Computed values

Co3InSn2 (space group P6/mmm) | DFT-r2SCAN | E_form: 0.0 eV/atom
tetragonal MnFe4B2P (space group I4/mcm, no. 140) | DFT-r2SCAN | Mn 3d PDOS at E_F (states/eV/Mn atom): 0.48 | Fe 3d PDOS at E_F (states/eV/Fe atom): 0.82 | B 2p PDOS at E_F (states/eV/B atom): 0.20 | P 3p PDOS at E_F (states/eV/P atom): 0.16
monoclinic ZrPt2S2Se4 (space group Cm, no. 8), sheet, 2L | r2SCAN+rVV10 (remark: doubtful) | VBM depth below vacuum: 5.9 eV
Ti3P-type Nb3Si (space group P42/n, no. 86) | r2SCAN, from the optical spectrum | free-carrier plasma energy: 1.99 eV
tetragonal B2AsP(1 0 1) slab (space group I-42d, no. 122), terminated by a half layer of B, with As beneath, from the bulk band edges | DFT-HSE06 | E_vac − E_CBM: 3.5 eV
Fe3Cr3W8N16 (space group P-3m1) | DFT-r2SCAN (remark: the magnetic order is undecided) | highest magnetic moment on any atom: 3.59 μB | saturation magnetisation μ_0M_s: 0.38 T | abs(P(E_F)): 80 % | energy of the lowest non-ferromagnetic order relative to the ferromagnetic state: -33 meV per magnetic atom
aluminate sodalite Ca4Al6O12Te | DFT-r2SCAN | mean phonon frequency ⟨ω⟩ for Ca atoms: 197 cm⁻¹ | mean phonon frequency ⟨ω⟩ for Al atoms: 494 cm⁻¹ | mean phonon frequency ⟨ω⟩ for O atoms: 474 cm⁻¹ | mean phonon frequency ⟨ω⟩ for Te atoms: 77 cm⁻¹
monoclinic Sr4P2BrCl (space group P2/m, no. 10) | r2SCAN+rVV10 | elastic tensor component C44: 22.2 GPa | elastic tensor component C55: 22.1 GPa | elastic tensor component C66: 26.2 GPa | elastic tensor component C15: -3.0 GPa | elastic tensor component C25: 2.9 GPa | elastic tensor component C35: 0.1 GPa
cubic Ba4CeV3O12 (space group Im-3m, no. 229) | r2SCAN+U | average electron effective mass: 2.90 m₀
Mn3Cu3Se8 (space group R-3m), neutral Cu vacancy (4-fold site), 28-atom cell, from the pure elements | DFT-r2SCAN | defect formation enthalpy ΔH_f: 0.7 eV
monoclinic La4IrSeS2 (space group P2/m, no. 10) | DFT-PBEsol | DOS within ~0.2 eV of E_F: 0.735 states/eV per atom
tetragonal V2Pd5Rh (space group I4/mmm, no. 139) | DFT-r2SCAN (remark: doubtful) | lowest zone-center optical phonon frequency (negative if imaginary): 30.14 cm⁻¹